rhombohedral MgIn₂HfO₆ (No. 146), at 300 kelvin
functional: r2SCAN
phonon frequency below which 50% of the heat is carried: 54 1/cm
phonon frequency below which 90% of the heat is carried: 107 1/cm

orthorhombic copper selenate (No. 62), at 600 kelvin
functional: r2SCAN
phonon frequency below which 50% of the heat is carried: 57 1/cm
phonon frequency below which 90% of the heat is carried: 244 1/cm